Computed values

Within r2SCAN+rVV10, TlPdInCl6 (No. 149) is found to have a Pd–Cl nearest-neighbor distance of 2.52 Å, an In–Cl nearest-neighbor distance of 2.53 Å and a Tl–Cl nearest-neighbor distance of 3.14 Å. Sm2Co3Ge5 (No. 72) was studied in r2SCAN meta-GGA, where its Co–Ge nearest-neighbor distance equals 2.31 Å and its Sm–Ge nearest-neighbor distance equals 2.89 Å. Within r2SCAN meta-GGA, CoIr4Ga5 (P4/mmm) is found to have a Co–Ga nearest-neighbor distance of 2.50 Å and an Ir–Ga nearest-neighbor distance of 2.60 Å. Within r2SCAN meta-GGA, Hf3Zn (No. 221) is found to have a first-neighbor distance r(Hf–Hf) of 3.03 Å and a Hf–Zn nearest-neighbor distance of 3.03 Å.